Calculated properties

At the DFT (PBEsol) level, Sc3Bi2 [R-3m] shows a unit cell volume (hexagonal axes, 30 atoms) of 782.3 Å³.

At the MACE-MPA-0 (machine-learned potential) level, Al8P7As [Pmm2] shows a cell volume of 335.5 Å³, a number of formula units Z of 1 and a volume per atom of 20.97 Å³.

According to r2SCAN meta-GGA, Li₂CaI₄ [C2/m] has a volume of the unit cell (Z = 2) of 516.6 Å³.

According to WC, SrMgZn₂Ga [Imm2] has a volume of the conventional unit cell of 214.5 Å³ and a number of atoms in the cell of 10.

At the r²SCAN+rVV10 level, Na₄U₃S₈ [R3̄m] shows a volume of the conventional unit cell (hexagonal axes, Z = 3) of 1177 Å³.

According to DFT (PBEsol), tetragonal BaO₂ [I4/mmm] has a unit cell volume of 97.76 Å³ and a number of formula units Z of 2.

At the r²SCAN+U level, Ti₂SnO₆ [C2/m] shows a cell volume of 183.2 Å³ and a number of atoms in the cell of 18.

According to vdW-DF-cx, Li2TlSe2 [I4/mmm] has a volume of the unit cell of 224.5 Å³ and a number of formula units Z of 2.

At the r2SCAN meta-GGA level, Mn₄AlSnGe [P4mm] shows a unit cell volume of 228.5 Å³, a number of atoms in the cell of 14 and a volume per atom of 16.32 Å³.

According to r²SCAN+U, Ag₇V₁₆O₄₀ [Cm] has a unit-cell volume of 1532 Å³ and a number of atoms in the cell of 126.

At the MACE-MPA-0 (machine-learned potential) level, Fe [P6/mmm] shows a cell volume (3 atoms) of 35.26 Å³.

According to r²SCAN+U, NiFe2O4 [I212121] has a volume of the conventional unit cell (56 atoms) of 588.6 Å³ and a volume per atom of 10.51 Å³.

At the PET-OMat-S+D3(BJ) (machine-learned potential) level, cubic diamond (C) shows a volume of the conventional unit cell (8 atoms) of 45.07 Å³.

At the HSE06 hybrid DFT level, La₂Sc₃LuO₉ [P3m1] shows a unit cell volume (15 atoms) of 196.7 Å³.

According to MACE-MPA-0 (machine-learned potential), PbPt₂O₃ [Cmmm] has a cell volume of 192.1 Å³ and a number of atoms in the cell of 12.

According to MACE-MPA-0 (machine-learned potential), CaNi3Al2 [P6/mmm] has a cell volume (6 atoms) of 92.00 Å³ and a volume per atom of 15.33 Å³.